First-principles data

KSrRhO₃ in C2/m by r2SCAN -> nearest-neighbour Rh–O distance 1.92 Å, nearest-neighbour Sr–O distance 2.50 Å, nearest-neighbour K–O distance 2.72 Å
Sc₆NiAl₂ in P-62m by r2SCAN -> nearest-neighbour Sc–Ni distance 2.60 Å, nearest-neighbour Sc–Al distance 2.98 Å
Ga₄SiO₈ in C2/m by r2SCAN -> nearest-neighbour Si–O distance 1.72 Å, nearest-neighbour Ga–O distance 1.81 Å
RbGaTe in Cmcm by r2SCAN+rVV10 -> NN Ga–Ga separation 2.64 Å, nearest-neighbour Ga–Te distance 2.82 Å, nearest-neighbour Rb–Te distance 3.52 Å
ThPtAl in P-62m by r2SCAN -> nearest-neighbour Pt–Al distance 2.68 Å, nearest-neighbour Th–Pt distance 3.02 Å
Ta3Nb4W in P4/mmm by r2SCAN -> nearest-neighbour Nb–W distance 2.83 Å, nearest-neighbour Ta–Nb distance 2.83 Å
AgSe₂Br₆ in P-1 by r2SCAN+rVV10 -> nearest-neighbour Se–Br distance 2.32 Å, nearest-neighbour Ag–Br distance 2.60 Å
KPrP₄O₁₂ in C2/c by r2SCAN -> nearest-neighbour P–O distance 1.48 Å, nearest-neighbour Pr–O distance 2.46 Å, nearest-neighbour K–O distance 2.76 Å
EuCoGe3 in I4mm by r2SCAN -> nearest-neighbour Co–Ge distance 2.26 Å, nearest-neighbour Eu–Ge distance 3.11 Å
Bi₄As₃ in R-3m by r2SCAN+rVV10 -> nearest-neighbour Bi–As distance 2.88 Å
Cs3RbMn2Cl9 in P-3m1 by r2SCAN+U+rVV10 -> nearest-neighbour Mn–Cl distance 2.39 Å, nearest-neighbour Rb–Cl distance 3.07 Å, nearest-neighbour Cs–Cl distance 3.58 Å
MgZr4Rh5 in P4/mmm by r2SCAN -> nearest-neighbour Zr–Rh distance 2.75 Å, nearest-neighbour Mg–Rh distance 2.82 Å
Ba₂Au₃Sn₄As in P-4m2 by r2SCAN -> nearest-neighbour Au–Sn distance 2.73 Å, nearest-neighbour Sn–As distance 2.82 Å, nearest-neighbour Ba–Au distance 3.60 Å
Ti₃PtAl₂C in Fd-3m by r2SCAN -> nearest-neighbour Ti–C distance 2.17 Å, nearest-neighbour Pt–Al distance 2.52 Å
Rb₂CdZn₃F₁₂ in R-3m by r2SCAN -> nearest-neighbour Zn–F distance 1.93 Å, nearest-neighbour Cd–F distance 2.21 Å, nearest-neighbour Rb–F distance 2.99 Å
BS2 in P21/c by r2SCAN+rVV10 -> nearest-neighbour B–S distance 1.79 Å
(NH₄)₂SnF₆ in P-3m1 by r2SCAN+rVV10 -> nearest-neighbour N–H distance 1.02 Å, nearest-neighbour Sn–F distance 1.97 Å
TiRuSi in Ima2 by r2SCAN -> nearest-neighbour Ru–Si distance 2.40 Å, nearest-neighbour Ti–Si distance 2.61 Å
Na₂HgO₂ in I4/mmm by r2SCAN -> nearest-neighbour Hg–O distance 1.98 Å, nearest-neighbour Na–O distance 2.32 Å
CsLi₂AcBi₂ in P-3m1 by r2SCAN+rVV10 -> nearest-neighbour Li–Bi distance 2.85 Å, nearest-neighbour Ac–Bi distance 3.49 Å, nearest-neighbour Cs–Li distance 3.94 Å
PbFe₂(SeO₃)₄ in P1 by r2SCAN+U -> nearest-neighbour Se–O distance 1.68 Å, nearest-neighbour Fe–O distance 1.98 Å, nearest-neighbour Pb–O distance 2.53 Å
LaCu₂Zn in R3m by r2SCAN -> NN Cu–Cu separation 2.45 Å, nearest-neighbour Cu–Zn distance 2.54 Å, nearest-neighbour La–Cu distance 3.00 Å
Bi₂OSF₂ in Pmc2₁ by r2SCAN+rVV10 -> nearest-neighbour Bi–O distance 2.18 Å, nearest-neighbour Bi–F distance 2.43 Å, nearest-neighbour Bi–S distance 2.63 Å
W₃MoTe₆Se₂ in P-6m2 by r2SCAN+rVV10 -> nearest-neighbour W–Se distance 2.57 Å, nearest-neighbour Mo–Te distance 2.71 Å, nearest-neighbour W–Te distance 2.71 Å